r2SCAN+rVV10 predicts that RaBe2O3 (R3) has a total magnetic moment of 0.00 μB per formula unit.
r2SCAN meta-GGA gives scandium monoboride (ScB) (Cmcm) (remark: the magnetic order is undecided) a total spin moment per formula unit of 0.25 μB.
r2SCAN meta-GGA gives FePdF5 (C2/c) a total spin moment per formula unit of 0.00 μB.
r2SCAN+rVV10 predicts that CsIn5Te8 (P2) has a total spin moment of 0.00 μB per formula unit.
r2SCAN+rVV10 predicts that trifluorosulfonium tetrafluoroborate ((SF3)(BF4)) (P2_12_12_1) has a magnetic moment of 0.00 μB/formula unit.
r2SCAN+rVV10 predicts that MgPd2Si (Pnma) has a net magnetic moment of 0.00 μB/formula unit.
r2SCAN meta-GGA gives Zn2ScSbO6 (R3) a total magnetic moment per formula unit of 0.00 μB.
r2SCAN meta-GGA gives YMg2F7 (P-31m) a total spin moment per formula unit of 0.00 μB.
DFT (PBEsol) gives lithium manganese oxide (LiMn2O4) (Imma) (remark: not the ground state) a total spin moment of 6.74 μB/formula unit.
r2SCAN meta-GGA predicts that SmRh3B (Pm-3m) (remark: 4f moments left out; the magnetic order is undecided) has a magnetic moment per formula unit of 0.58 μB.
r2SCAN+rVV10 gives CuAlBPN4 (I-4) a total spin moment of 0.00 μB/formula unit.
r2SCAN meta-GGA predicts that Co3Ni7 (C2/m) has a total spin moment of 10.83 μB/formula unit.
DFT (PBEsol) predicts that KTlMnSnI6 (R3) (remark: another spin order may be lower) has a total spin moment of 5.0 μB/formula unit.
r2SCAN meta-GGA predicts that BiMgRuO6 (P-31c) has a total spin moment of 0.00 μB per formula unit.
DFT-LDA gives AgMnSe2 (I-42d) (remark: not the ground state) a magnetic moment per formula unit of 0.00 μB.
r2SCAN+U predicts that NaCaMgFeSi4O12 (C2) has a total magnetic moment of 0.00 μB per formula unit.
DFT (PBE) gives Ir2NbAl (Fm-3m) a total moment μ_tot of 0.00 μB per formula unit.
r2SCAN+rVV10 predicts that Na2Cu(C3H2O3N3)4·6H2O (P-1) (remark: the magnetic order is undecided) has a total magnetic moment per formula unit of 1.00 μB.
r2SCAN+U gives manganese metasilicate (MnSiO3) (R-3) a total magnetic moment of 0.00 μB per formula unit.
r2SCAN meta-GGA gives YCuPO (P4/nmm) a total spin moment per formula unit of 0.00 μB.
r2SCAN+U gives CaMo2O4 (I4_1/amd) a net magnetic moment of 0.00 μB per formula unit.
r2SCAN+rVV10 gives W3S7 (C2) a total magnetic moment of 0.00 μB per formula unit.
AM05 gives manganese metagermanate ilmenite a total magnetic moment of 0.00 μB/formula unit.
PBEsol+D3(BJ) gives CuSiSO2 (Pmc21) a total spin moment of 0.39 μB/formula unit.
r2SCAN meta-GGA gives B2 TiZn a net moment of 0.00 μB/formula unit.
PBE0 gives Heusler Rh2MnGe (Fm-3m) a total spin moment per formula unit of 5.06 μB.
r2SCAN meta-GGA predicts that Ca2PtO4 (P-62m) has a magnetic moment of 0.00 μB per formula unit.
DFT (PBE) gives LiMn2TeO6 (Pc) a net moment per formula unit of 0.00 μB.
r2SCAN meta-GGA predicts that D019 MoCo3 (remark: other calculations of this phase find no net moment) has a total spin moment of 1.87 μB/formula unit.
r2SCAN+D4 predicts that Lu2Ag2OSe3 (P2_1) has a total moment μ_tot of 0.00 μB per formula unit.
r2SCAN meta-GGA gives PuPtPb (F-43m) a total magnetic moment per formula unit of 0.00 μB.
r2SCAN meta-GGA gives SrMg2Hf3N6 (P-3m1) a total magnetic moment per formula unit of 0.00 μB.